Computed values

crystal & method & interface energy [J/m2] \\
\hline
Si(100) contacted by TiSi2, with segregated P & r2SCAN & 1.38 \\
AlN(10-10) contacted by NiGa & r2SCAN & 1.86 \\